Calculated properties

1. NaRhSi (P4/nmm, No. 129): r2SCAN meta-GGA magnetic moment 0.00 μB/formula unit
2. La2GaSe (Cmcm, No. 63): DFT (PBEsol) magnetic moment 0.00 μB/formula unit
3. MnCo5Pt4 (C2, No. 5): r2SCAN meta-GGA magnetic moment 15.36 μB/formula unit
4. VMnIrGa (Imm2, No. 44): r2SCAN meta-GGA magnetic moment 0.00 μB/formula unit
5. Pd2As3P (R-3, No. 148): r2SCAN meta-GGA magnetic moment 0.00 μB/formula unit
6. TlLuF4 (R-3m): DFT (PBE) magnetic moment 0.00 μB/formula unit
7. KNbSe2 (P63/mmc, No. 194): r2SCAN+rVV10 magnetic moment 0.00 μB/formula unit
8. FeNiB2 (I-4m2, No. 119): DFT (PBEsol) (remark: another spin order may be lower) magnetic moment 1.02 μB/formula unit
9. V3Rh (Immm, No. 71): r2SCAN meta-GGA magnetic moment 0.00 μB/formula unit
10. VSn3Se8 (P-3m1, No. 164): rev-vdW-DF2 (remark: another spin order may be lower) magnetic moment 1.15 μB/formula unit
11. Hf3FeRh2 (P4/mmm, No. 123): PBEsol+SOC (remark: doubtful) magnetic moment 0.86 μB/formula unit
12. C10H12Br2CuN4O2 (P-1): r2SCAN+D3(BJ) (remark: other calculations of this phase find no net moment) magnetic moment 1.00 μB/formula unit
13. Mn8Ge (Fmmm, No. 69): r2SCAN meta-GGA magnetic moment 0.00 μB/formula unit
14. FeOF (Pmn21, No. 31): HSE06 hybrid DFT magnetic moment 0.00 μB/formula unit
15. CsIr4Ga2Si2 (I4/mmm, No. 139): r2SCAN+rVV10 magnetic moment 0.00 μB/formula unit
16. Mn3Fe2Ni (I4/mmm, No. 139): r2SCAN meta-GGA (remark: another spin order may be lower) magnetic moment 11.02 μB/formula unit